We ran PBEsol on W2RuIr in I4/mmm and found that its min. optical phonon freq. at Γ (imag. as negative) is 130.4 cm⁻¹, its ab-plane electron-phonon resistivity at room temperature is 9.378 μΩ-cm, its c-axis ρ$_{e}$-ph at room temperature is 13.04 μΩ-cm, its electron-phonon coupling constant λ is 0.544 and its electron mean free path at room temperature is 6.680 nm.
We ran r2SCAN on Zn$_{3}$Ta$_{14}$S$_{24}$ in No. 1 and found that its elastic tensor component C$_{45}$ is -0.7 GPa, its elastic tensor component C$_{46}$ is 0.3 GPa and its elastic tensor component C$_{56}$ is 3.0 GPa.
When Ba$_{5}$Sb$_{4}$ in No. 64 is calculated with HSE06 with spin–orbit coupling, the Seebeck coefficient at zero doping and 600 K with 1/τ(E) ∝ DOS(E) is 539 uV/K and the Seebeck coefficient at zero doping and 900 K with 1/τ(E) ∝ DOS(E) is 329 uV/K.
We ran r2SCAN on Zr6C5 in C2/m and found that its ε″ (interband, 3 eV) is 11 and its ε″ (interband, 5 eV) is 9.5.
When Ca$_{2}$AgGa$_{4}$Al$_{3}$ in No. 115 is calculated with r2SCAN, the unscreened Drude plasma energy is 4.79 eV, the smallest eigenvalue of the unscreened plasma frequency tensor is 2.24 eV, the lowest plasmon energy is 13.26 eV, the solar energy absorption of an opaque layer is 39 %, the visible light transmission (VLT) through a 10 nm film is 18 % and the width of the hyperbolic region is 0.12 eV.
We ran r2SCAN shifted to the HSE06 gap on CsHgF$_{4}$ in No. 15 and found that its calculated absorption onset energy minus bandgap is 0.03 eV, its direct absorption edge (α = 10 μm⁻¹) is 2.31 eV, its α at 589 nm (direct transitions only) is 0.00 per μm and its theoretical maximum power conversion efficiency of a 0.5 μm thick solar cell from direct absorption is 9.5 %.
When BiAlO$_{3}$ in No. 26 is calculated with HSE06, the ion-clamped dielectric constant is 4.87, the refractive index n is 2.21, the optical birefringence is 0.182, the sub-gap reflectivity R is 0.142 and the electronic polarizability volume is 7.87 Å³ per formula unit.
When Sc2RhIn in P4/mmm is calculated with r2SCAN, the bulk modulus B is 94 GPa.
We ran HSE06 on Pr3Si2S8Cl in C2/c (remark: 4f levels left out) and found that its calculated E$_{g}$ is 3.75 eV.
When carbonyl sulfide (COS) in No. 160 is calculated with r2SCAN+rVV10, the crystallographic density D$_{x}$ is 1.64 g/cm³, the signed distance to the hull of all other phases (positive above) is 162 meV/atom and the E$_{coh}$ is 5.07 eV/atom.
When Ge (110) covered by Y$_{3}$Si$_{5}$ is calculated with r2SCAN with HSE06 band edges, the electron barrier height is 0.54 eV and the hole barrier height is 0.11 eV.
When ordered Mg$_{0.4}$Cd$_{0.2}$Zn$_{0.4}$S in No. 160 is calculated with PBEsol, the Debye temperature (elastic) is 300.5 K.
When CuSn2As3 in Cc is calculated with r2SCAN+rVV10, the net magnetic moment μ is 0.00 μ_B/atom.
We ran r2SCAN on YNi$_{5}$B$_{2}$ in No. 71 and found that its net magnetic moment μ is 0.00 μ_B/atom.
When Ca$_{2}$Au$_{7}$Ga in No. 115 is calculated with r2SCAN, the Re(ε) at 633 nm is -10 and the imaginary dielectric function ε$_{2}$(633 nm) is 11.
When Ni$_{5}$SnSe$_{2}$ in No. 139 is calculated with r2SCAN+rVV10, the N(E$_{F}$) including spin-orbit coupling is 0.42 per eV per atom.